DFT results

We ran r2SCAN+rVV10 on SnTe (stannous telluride) (#36) and found that its calculated density is 6.34 g/cc and its cohesive energy is 3.25 eV/atom. Experimentally, SnTe (Fm-3m) has a density of 6.45 g/cm³ (298 K) and a cohesive energy of 568 kJ/mol (heats of formation). When GaBS2 (#156) is calculated with rev-vdW-DF2, the calculated density is 3.46 g/cc. When Li2CeP2 (#164) is calculated with r²SCAN, the calculated density is 3.61 g/cc, the signed distance to the hull of all other phases (positive above) is 10 meV atom⁻¹ and the cohesive energy is 3.93 eV/atom. As measured, it has a density of 3.41 g/cm³ (anti-Ce2O2S (La2O3) type). When Tl3Ti3I14 (P-1) is calculated with r2SCAN+rVV10, the calculated density is 5.58 g/cc, the signed distance to the hull of all other phases (positive above) is 57 meV atom⁻¹ and the cohesive energy is 2.89 eV/atom. We ran r²SCAN on CsMo2F7 (#123) and found that its calculated density is 4.18 g/cc, its signed distance to the hull of all other phases (positive above) is 14 meV atom⁻¹ and its cohesive energy is 4.52 eV/atom. We ran r²SCAN on Sc3Zr2N4 (#166) and found that its calculated density is 5.23 g/cc, its signed distance to the hull of all other phases (positive above) is 61 meV atom⁻¹, its cohesive energy is 6.60 eV/atom and its Fermi-level density of states is 0.32 per eV per atom. We ran r²SCAN on Hg3Nb3O9Se (#122) and found that its calculated density is 8.09 g/cc and its cohesive energy is 5.06 eV/atom. When LuC8 (P6/mmm) is calculated with r²SCAN, the calculated density is 5.02 g/cc, the signed distance to the hull of all other phases (positive above) is 199 meV atom⁻¹, the cohesive energy is 7.19 eV/atom and the Fermi-level density of states is 0.16 per eV per atom. We ran r²SCAN on KIn(CN2)2 (#166) and found that its calculated density is 3.35 g/cc, its signed distance to the hull of all other phases (positive above) is 3 meV atom⁻¹ and its cohesive energy is 4.92 eV/atom. When Cs2CeBr6 (#164) is calculated with r2SCAN+rVV10, the calculated density is 4.47 g/cc, the signed distance to the hull of all other phases (positive above) is -56 meV atom⁻¹ and the cohesive energy is 3.63 eV/atom. We ran r2SCAN+rVV10 on Na2ZnSnSe4 (#82) and found that its calculated density is 4.13 g/cc and its cohesive energy is 3.17 eV/atom. When antifluorite dirubidium selenide is calculated with r²SCAN, the calculated density is 3.18 g/cc, the signed distance to the hull of all other phases (positive above) is -180 meV atom⁻¹ and the cohesive energy is 2.60 eV/atom. Measurements on Rb2Se (Fm-3m) find a density of 3.22 g/cm³ and a cohesive energy of 2.78 eV per atom (heats of formation). We ran r²SCAN on Cs2TlI3 (#164) and found that its calculated density is 4.41 g/cc and its cohesive energy is 2.63 eV/atom. We ran r2SCAN+rVV10 on CsPbSb (#36) and found that its calculated density is 6.51 g/cc and its cohesive energy is 2.70 eV/atom. When SrCd4 (#139) is calculated with PBEsol, the calculated density is 6.92 g/cc and the Fermi-level density of states is 0.55 per eV per atom. When YThHf2N5 (#8) is calculated with PBEsol, the calculated density is 9.39 g/cc.